formula & symmetry & case & measured & theory & 298.15 K entropy [J/(mol K)] \\
\hline
GaBP$_{2}$ & P3m1, no. 156 & - & - & PET-OMAD-S (machine-learned potential) & 79.16 \\
wurtzite BeO & P6$_{3}$mc, no. 186 & under 6 GPa & BeO (P63mc) at ambient pressure: standard entropy = 13.8 J/(mol K) (298 K) & DFT-PBEsol & 13.622 \\
Ni$_{2}$Ga$_{3}$ & P$\bar{3}$m1, no. 164 & - & - & DFT-PBEsol & 160.25 \\
D022 Ni$_{3}$Ta & - & - & - & DFT-PBEsol & 119.28 \\